Task: estimate the PBEsol+DMFT result for PdAu5 [Cmmm].
Answer: electronic specific-heat coefficient γ 4.440 mJ/(mol K²)

Q: What does r2SCAN meta-GGA give for VBiEuO₅ [No. 2]?
A: The convex hull distance ΔE_hull is 0.0 meV atom⁻¹, the cohesive energy of the solid is 5.44 eV atom⁻¹, the DOS at EF is 0.42 per eV per atom, the unrenormalized Sommerfeld coefficient γ0 is 7.84 mJ/(mol K²), the density is 6.62 g/cm³ and the formation energy E_f calculated with spin–orbit coupling (SOC) is -2.471 eV atom⁻¹.

Task: estimate the r2SCAN meta-GGA result for GaTi₄C₂ [No. 63].
Answer: Cv (T = 50 K) 13.3 J/(mol K), Cv (T = 100 K) 53.9 J/(mol K), Cv (T = 200 K) 110.6 J/(mol K), Cv (T = 298 K) 137.9 J/(mol K), Cv (T = 600 K) 163.8 J/(mol K) and Cv (T = 1000 K) 170.8 J/(mol K)

Q: What does r2SCAN meta-GGA give for Li2GeF6 [P321]?
A: The vibrational contribution to the entropy at 50 K is 10.8 J/(mol K), the vibrational contribution to the entropy at 100 K is 41.4 J/(mol K), the vibrational contribution to the entropy at 200 K is 115.2 J/(mol K), the vibrational contribution to the entropy at 298 K is 179.1 J/(mol K), the vibrational contribution to the entropy at 600 K is 317.7 J/(mol K) and the vibrational contribution to the entropy at 1000 K is 427.5 J/(mol K).

Q: What does PBEsol+DMFT give for Ni₂Co₅ [No. 139] (at 2 GPa)?
A: The electronic specific-heat coefficient γ is 94.36 mJ/(mol K²).

Q: What does r2SCAN meta-GGA give for PdTa₂ [No. 69]?
A: The convex hull distance ΔE_hull is 36 meV atom⁻¹, the cohesive energy of the solid is 6.90 eV atom⁻¹, the DOS at EF is 0.74 per eV per atom, the unrenormalized Sommerfeld coefficient γ0 is 5.22 mJ/(mol K²), the density is 15.48 g/cm³ and the formation energy E_f calculated with spin–orbit coupling (SOC) is -0.231 eV atom⁻¹.

Task: estimate the r2SCAN meta-GGA result for CrThB₄ [No. 55].
Answer: convex hull distance ΔE_hull 0.0 meV atom⁻¹, cohesive energy of the solid 6.27 eV atom⁻¹, DOS at EF 0.22 per eV per atom, unrenormalized Sommerfeld coefficient γ0 3.12 mJ/(mol K²), density 8.43 g/cm³ and formation energy E_f calculated with spin–orbit coupling (SOC) -0.570 eV atom⁻¹

Task: estimate the r2SCAN meta-GGA result for Y2RuGa3 [R-3m].
Answer: convex hull distance ΔE_hull 67 meV atom⁻¹, cohesive energy of the solid 4.49 eV atom⁻¹, DOS at EF 0.60 per eV per atom, unrenormalized Sommerfeld coefficient γ0 8.46 mJ/(mol K²) and density 7.29 g/cm³

Task: estimate the r2SCAN meta-GGA result for In₆CuSr [No. 123].
Answer: convex hull distance ΔE_hull 21 meV atom⁻¹, cohesive energy of the solid 2.77 eV atom⁻¹, DOS at EF 0.24 per eV per atom, unrenormalized Sommerfeld coefficient γ0 4.48 mJ/(mol K²) and density 6.76 g/cm³

Task: estimate the r2SCAN meta-GGA result for Co₂Ho₃Ge₃ [No. 63].
Answer: convex hull distance ΔE_hull 0.0 meV atom⁻¹, DOS at EF 0.32 per eV per atom, unrenormalized Sommerfeld coefficient γ0 6.08 mJ/(mol K²), density 9.24 g/cm³ and net magnetic moment excluding 4f moments 0.00 μB per formula unit

Q: What does r2SCAN meta-GGA give for Ba3YRu2O9 [P63/mmc]?
A: The vibrational contribution to the entropy at 50 K is 36 J/(mol K), the vibrational contribution to the entropy at 100 K is 114 J/(mol K), the vibrational contribution to the entropy at 200 K is 258 J/(mol K), the vibrational contribution to the entropy at 298 K is 372 J/(mol K), the vibrational contribution to the entropy at 600 K is 604 J/(mol K) and the vibrational contribution to the entropy at 1000 K is 789 J/(mol K).

Task: estimate the r2SCAN+rVV10, harmonic, at constant volume result for Sc₄SiTe₃ [No. 194] (element: Te).
Answer: harmonic heat capacity CV at 298 K (r2SCAN) 187.2 J/(mol K)

Task: estimate the r2SCAN+rVV10 result for BiSn₃As₄ [No. 65].
Answer: convex hull distance ΔE_hull 29 meV atom⁻¹, cohesive energy of the solid 3.20 eV atom⁻¹, DOS at EF 0.36 per eV per atom, unrenormalized Sommerfeld coefficient γ0 6.80 mJ/(mol K²), density 7.41 g/cm³ and formation energy E_f calculated with spin–orbit coupling (SOC) -0.033 eV atom⁻¹

Task: estimate the r2SCAN+rVV10 result for Bi₂Sc₂Cs₂S [No. 139].
Answer: convex hull distance ΔE_hull 0.0 meV atom⁻¹, cohesive energy of the solid 3.76 eV atom⁻¹, DOS at EF 0.25 per eV per atom, unrenormalized Sommerfeld coefficient γ0 4.20 mJ/(mol K²), density 5.54 g/cm³ and formation energy E_f calculated with spin–orbit coupling (SOC) -1.165 eV atom⁻¹

Task: estimate the PET-OMAD-S (machine-learned potential) result for CuCNTe [No. 160].
Answer: wavenumber of the lowest-lying optical phonon at the Brillouin zone centre (negative if imaginary) 100.3 cm^-1, linear CTE α_avg (300 K) 7.598 ppm/°C, basal-plane linear expansion coefficient α⊥ at room temperature 19.39 ppm/°C, c-axis coefficient of thermal expansion (CTE) at room temperature -15.98 ppm/°C, thermodynamic Grüneisen parameter γth at room temperature 0.575 and Cp(300 K) 83.40 J/(mol K)

Task: estimate the PBEsol+DMFT result for Rh₂LaB₂N [No. 139].
Answer: electronic specific-heat coefficient γ 2.388 mJ/(mol K²)

Q: What does r2SCAN+rVV10 give for Al₂ZnTe₂Se₂ [No. 1]?
A: The vibrational contribution to the entropy at 50 K is 35.7 J/(mol K), the vibrational contribution to the entropy at 100 K is 93.1 J/(mol K), the vibrational contribution to the entropy at 200 K is 183.4 J/(mol K), the vibrational contribution to the entropy at 298 K is 245.0 J/(mol K), the vibrational contribution to the entropy at 600 K is 361.9 J/(mol K) and the vibrational contribution to the entropy at 1000 K is 450.1 J/(mol K).

Q: What does r2SCAN meta-GGA give for BiIn₈Ca₂ [No. 123]?
A: The convex hull distance ΔE_hull is 91 meV atom⁻¹, the cohesive energy of the solid is 2.59 eV atom⁻¹, the DOS at EF is 0.49 per eV per atom, the unrenormalized Sommerfeld coefficient γ0 is 12.5 mJ/(mol K²), the density is 6.59 g/cm³ and the formation energy E_f calculated with spin–orbit coupling (SOC) is -0.254 eV atom⁻¹.

Q: What does r2SCAN meta-GGA give for Al₂Ir₂NiFeHf₂ [No. 115]?
A: The convex hull distance ΔE_hull is 27 meV atom⁻¹, the cohesive energy of the solid is 6.22 eV atom⁻¹, the DOS at EF is 0.37 per eV per atom, the unrenormalized Sommerfeld coefficient γ0 is 6.96 mJ/(mol K²), the density is 12.77 g/cm³ and the formation energy E_f calculated with spin–orbit coupling (SOC) is -0.787 eV atom⁻¹.

Task: estimate the r2SCAN meta-GGA result for La2Ru3Ga9 [Cmcm].
Answer: convex hull distance ΔE_hull 26 meV atom⁻¹, cohesive energy of the solid 4.30 eV atom⁻¹, DOS at EF 0.49 per eV per atom, unrenormalized Sommerfeld coefficient γ0 16.2 mJ/(mol K²) and density 8.16 g/cm³

Task: estimate the r2SCAN meta-GGA result for IrNi₂Cr [No. 119].
Answer: convex hull distance ΔE_hull 42 meV atom⁻¹, cohesive energy of the solid 5.06 eV atom⁻¹, DOS at EF 0.79 per eV per atom, unrenormalized Sommerfeld coefficient γ0 7.40 mJ/(mol K²), density 12.57 g/cm³ and formation energy E_f calculated with spin–orbit coupling (SOC) -0.086 eV atom⁻¹

Q: What does r2SCAN meta-GGA give for Al₈Rh₂Ge [No. 12]?
A: The convex hull distance ΔE_hull is 80 meV atom⁻¹, the cohesive energy of the solid is 4.39 eV atom⁻¹, the DOS at EF is 0.25 per eV per atom, the unrenormalized Sommerfeld coefficient γ0 is 6.6 mJ/(mol K²) and the density is 4.82 g/cm³.

Q: What does DFT (PBEsol) give for sulvanite-type Cu3VTe4 [P-43m]?
A: The linear CTE α_avg (300 K) is 10.72 ppm/°C, the thermodynamic Grüneisen parameter γth at room temperature is 0.700, the Cp(300 K) is 190.72 J/(mol K) and the entropy at 298.15 K is 303.36 J/(mol K).

Task: estimate the r2SCAN meta-GGA result for RhZrSc₄ [No. 12].
Answer: convex hull distance ΔE_hull 58 meV atom⁻¹, cohesive energy of the solid 4.87 eV atom⁻¹, DOS at EF 0.84 per eV per atom, unrenormalized Sommerfeld coefficient γ0 11.88 mJ/(mol K²) and density 4.77 g/cm³

Q: What does r2SCAN meta-GGA give for Nb6GaSn [Amm2]?
A: The convex hull distance ΔE_hull is 43 meV atom⁻¹, the cohesive energy of the solid is 5.80 eV atom⁻¹, the DOS at EF is 0.56 per eV per atom, the unrenormalized Sommerfeld coefficient γ0 is 10.48 mJ/(mol K²), the density is 8.60 g/cm³ and the formation energy E_f calculated with spin–orbit coupling (SOC) is -0.212 eV atom⁻¹.

Q: What does PET-MAD, harmonic, at constant volume, on a structure that the potential relaxed and DFT didn't give for LaSc2NbS6 [Cmcm]?
A: The harmonic vibrational heat capacity at T = 298 K using a machine-learning force field (MLFF) is 224 J/(mol K).

Q: What does r2SCAN+rVV10 give for PtBaSb₂ [No. 10]?
A: The convex hull distance ΔE_hull is 43 meV atom⁻¹, the cohesive energy of the solid is 4.39 eV atom⁻¹, the DOS at EF is 0.12 per eV per atom, the unrenormalized Sommerfeld coefficient γ0 is 1.16 mJ/(mol K²), the density is 8.25 g/cm³ and the formation energy E_f calculated with spin–orbit coupling (SOC) is -0.883 eV atom⁻¹.

Task: estimate the PBEsol+DMFT result for Ti₃C(0 1 0) [No. 71] (d_slab = 12.5 Å).
Answer: electronic specific-heat coefficient γ 10.124 mJ/(mol K²)

Task: estimate the r2SCAN meta-GGA result for Cd2MgSeTe2 [Imm2].
Answer: wavenumber of the lowest-lying optical phonon at the Brillouin zone centre (negative if imaginary) 35.45 cm^-1, linear CTE α_avg (300 K) 4.780 ppm/°C, thermodynamic Grüneisen parameter γth at room temperature 0.498, Cp(300 K) 144.06 J/(mol K) and entropy at 298.15 K 257.82 J/(mol K)

Task: estimate the r2SCAN+rVV10 result for IrAsTe₄ [No. 10].
Answer: convex hull distance ΔE_hull 99 meV atom⁻¹, cohesive energy of the solid 3.60 eV atom⁻¹, DOS at EF 0.44 per eV per atom, unrenormalized Sommerfeld coefficient γ0 6.24 mJ/(mol K²), density 8.36 g/cm³ and formation energy E_f calculated with spin–orbit coupling (SOC) -0.152 eV atom⁻¹

Task: estimate the r2SCAN meta-GGA result for YAuIn [P63/mmc].
Answer: convex hull distance ΔE_hull 79 meV atom⁻¹, cohesive energy of the solid 4.10 eV atom⁻¹, DOS at EF 0.45 per eV per atom, unrenormalized Sommerfeld coefficient γ0 3.21 mJ/(mol K²), density 9.71 g/cm³ and formation energy E_f calculated with spin–orbit coupling (SOC) -0.799 eV atom⁻¹

Q: What does r2SCAN meta-GGA give for PdAl2 [Pnma]?
A: The convex hull distance ΔE_hull is 51 meV atom⁻¹, the cohesive energy of the solid is 4.38 eV atom⁻¹, the DOS at EF is 0.23 per eV per atom, the unrenormalized Sommerfeld coefficient γ0 is 1.62 mJ/(mol K²) and the density is 5.94 g/cm³.